DFT results

Crystal  Space group  Theory  Result
Ta₂VRh  P4/mmm  r²SCAN  lightness in the CIE L*a*b* color space 82; a* value -2; CIE b* 8; metric chroma C*ab 8
TiV₃W₄  Pmmm  r²SCAN  lightness in the CIE L*a*b* color space 79; a* value 0.00; CIE b* 2; metric chroma C*ab 2
Nb₄BTe₅  C2/m  r²SCAN  lightness in the CIE L*a*b* color space 70; a* value 0.00; CIE b* 0.00; metric chroma C*ab 0.00
Y₃Ga₂  P4/mbm  r²SCAN  lightness in the CIE L*a*b* color space 76; a* value 5; CIE b* 17; metric chroma C*ab 18
Ni₅ZnGa₄  P4/mmm  r²SCAN  lightness in the CIE L*a*b* color space 71; a* value -1; CIE b* 1; metric chroma C*ab 2
FeCo₂SnN  P4/mmm  r²SCAN  lightness in the CIE L*a*b* color space 78; a* value -3; CIE b* 2; metric chroma C*ab 3
MgTiRhZn  P4mm  r²SCAN  lightness in the CIE L*a*b* color space 77; a* value 0.00; CIE b* 1; metric chroma C*ab 1
Y₃Hf₃CoTe₂  P-62m  r²SCAN  lightness in the CIE L*a*b* color space 72; a* value 0.00; CIE b* 5; metric chroma C*ab 5
La₆Ir₂PtAu₃  C2/m  r²SCAN  lightness in the CIE L*a*b* color space 80; a* value 13; CIE b* 30; metric chroma C*ab 32
La₂RuCu  Amm2  r²SCAN  lightness in the CIE L*a*b* color space 82; a* value 0.00; CIE b* 1; metric chroma C*ab 2
BiTiS₂  P3m1  r2SCAN+rVV10  lightness in the CIE L*a*b* color space 72; a* value 2; CIE b* -3; metric chroma C*ab 4
Nb₂Ru₅SiB₂  P4/mbm  r²SCAN  lightness in the CIE L*a*b* color space 79; a* value -1; CIE b* 2; metric chroma C*ab 2
YScMg₂Pd₄  R-3m  r²SCAN  lightness in the CIE L*a*b* color space 75; a* value -4; CIE b* 14; metric chroma C*ab 14
W₂Rh₉Pt  P4/mmm  r²SCAN  lightness in the CIE L*a*b* color space 87; a* value 2; CIE b* 1; metric chroma C*ab 2
TiTaCAs  P-6m2  r²SCAN  lightness in the CIE L*a*b* color space 76; a* value 3; CIE b* 2; metric chroma C*ab 4
Ti₃SnH  Pm-3m  r²SCAN  lightness in the CIE L*a*b* color space 78; CIE b* 5; metric chroma C*ab 6
LaYGaAl  Amm2  r²SCAN  lightness in the CIE L*a*b* color space 75; a* value 0.00; CIE b* -2; metric chroma C*ab 2
BaCa₂Al  P4/mmm  r²SCAN  lightness in the CIE L*a*b* color space 78; a* value 2; CIE b* 2; metric chroma C*ab 3
WMo  C2/m  r²SCAN  lightness in the CIE L*a*b* color space 80; a* value 1; CIE b* 1; metric chroma C*ab 1
Sr₂Zn₃Si  Fmmm  r²SCAN  lightness in the CIE L*a*b* color space 81; a* value -2; CIE b* 24; metric chroma C*ab 24
Nb₂V₃Si  R-3m  r²SCAN  lightness in the CIE L*a*b* color space 83; a* value -2; CIE b* 6; metric chroma C*ab 6
La₃Y₂Ir₂  C2/m  r²SCAN  lightness in the CIE L*a*b* color space 76; a* value 2; CIE b* 6; metric chroma C*ab 6
HfZr₂InN  P4/mmm  r²SCAN  lightness in the CIE L*a*b* color space 77; a* value -4; CIE b* -7; metric chroma C*ab 8
CuPtO₂  Pmmm  r2SCAN+U  lightness in the CIE L*a*b* color space 68; a* value -2; CIE b* 15; metric chroma C*ab 15
Pt₅Cu₄Zn  P4/mmm  r²SCAN  lightness in the CIE L*a*b* color space 81; a* value 4; CIE b* 3; metric chroma C*ab 5
Ca₂CoIr₃  R-3m  r²SCAN  lightness in the CIE L*a*b* color space 85; a* value -2; CIE b* 1; metric chroma C*ab 2
Sr3YFe2O9  P-3m1  r2SCAN+U  lightness in the CIE L*a*b* color space 46; a* value 5; CIE b* -12; metric chroma C*ab 13
V2MoRu  Fm-3m  r²SCAN  lightness in the CIE L*a*b* color space 83; a* value -1; CIE b* 0.00; metric chroma C*ab 1
Ba2MgAg4Al3  P-4m2  r²SCAN  lightness in the CIE L*a*b* color space 85; a* value 0.00; CIE b* 4; metric chroma C*ab 4
Cu4AuBi  F-43m  r²SCAN  lightness in the CIE L*a*b* color space 84; a* value 1; CIE b* 4; metric chroma C*ab 4
LaPd2Ga5  Immm  r²SCAN  lightness in the CIE L*a*b* color space 82; a* value -2; CIE b* 2; metric chroma C*ab 3
AcOsAl₄Si₂  P4/mmm  r²SCAN  lightness in the CIE L*a*b* color space 76; a* value 1; CIE b* -1; metric chroma C*ab 1